DFT results

KInO₂ (space group Pna2₁)
functional: MACE-MPA-0+D3(BJ) (machine-learned potential)
lowest optical phonon frequency at Γ (imaginary shown as negative): 73.58 cm⁻¹

Sc₅MgCu₄ (space group P4/mmm)
functional: DFT-r2SCAN
ħω_p: 4.42 eV
rms Fermi velocity ⟨v_F²⟩^(1/2): 4.61 ×10⁵ m/s
bulk resistivity × electron mean free path: 12.1 ×10⁻¹⁶ Ω m²
lowest free-carrier plasma energy: 3.68 eV
largest intraband plasma frequency: 4.74 eV
ρλ product along the best axis: 10.5 ×10⁻¹⁶ Ω m²

beta-MgMoO4 (space group C2/m), Tb on Mg's site, site 4i at 0.2 0 0.36
functional: r2SCAN with HSE06 band edges
remark: further charges may be stable; 4f levels left out
trap level Et − Ev (+/0): 3.56 eV
trap depth Ec − Et (+/0): 1.63 eV

La₂RhIr (space group P2₁/m)
functional: DFT-r2SCAN
ħω_p (intraband, unscreened): 2.71 eV
smallest principal value of unscreened ħω_p: 2.31 eV
energy of the lowest-lying plasmon: 10.73 eV
αs (opaque sample): 41 %
T_lum (film thickness 10 nm): 16 %
hyperbolic spectral bandwidth Δ(ħω): 0.00 eV